| compound | symmetry | functional | calculated Eg [eV] |
|---|---|---|---|
| CaMg5Au2 | Immm | r2SCAN | 0.00 |
| Sr2LaYSe4 | P2/m | HSE06 | 0.00 |